Simulation summary

Calculations on a sheet of β-GaS (space group P63/mmc) (1 layer) with PET-OMat-S+D3(BJ) (machine-learned potential) yield a cleavage energy of 0.29 J/m².